Calculated properties

[DFT (r2SCAN)] hibonite (Al₁₂CaO₁₉): formation energy = -3.31 eV/atom; vs experiment: formation enthalpy -10813 kJ/mol (298 K)
[DFT (r2SCAN)] tetragonal Ga₂O (gallium oxide) in #129: formation energy = -1.02 eV/atom; vs experiment: Ga2O (phase not stated): formation enthalpy -85 kcal/mol (298 K)
[rev-vdW-DF2] orthorhombic AgAuCo₂Si₄Sr₂ in #21 (remark: doubtful: it includes the strain energy of another functional's geometry): formation energy = -0.35 eV/atom
[r²SCAN+rVV10] C16H14N4O in P21: formation energy = 0.07 eV/atom